Mg3Sc3Pd2Au [P-62m] was studied in PBEsol, where its unit-cell volume equals 172.2 Å³, its number of formula units Z equals 1 and its volume per atom equals 19.13 Å³.

Within PBEsol, CoInSn2 [P-6m2] is found to have a volume of the conventional unit cell (8 atoms) of 173.4 Å³.

hcp elemental silver was studied in EAM (force field), where its unit cell volume (2 atoms) equals 34.43 Å³.

LiNb$_{2}$O$_{5}$ [Cmcm, no. 63] was studied in HSE06, where its volume of the conventional unit cell equals 398.7 Å³ and its number of atoms in the cell equals 32.